Computed values

With DD-r²SCANH, we obtain for Na2O in Fm-3m a theoretical band gap Eg of 5.35 eV. Calculations on Hf2ZrCo in No. 36 (-0.8% strain applied along the [100] axis) with PET-MAD-S 1.6 (machine-learned potential) yield an E_strain of 0.529 meV/atom and an axial stress under uniaxial loading (tensile positive) of -1.080 GPa. With r2SCAN meta-GGA, we obtain for PaFeH5 in No. 71 a volume per atom of 7.7 Å3/atom. Calculations on BaCaLaBiO6 in No. 2 with r2SCAN meta-GGA yield a single-crystal elastic constant C45 of -4.9 GPa, a single-crystal elastic constant C46 of -3.6 GPa and a single-crystal elastic constant C56 of 6.4 GPa.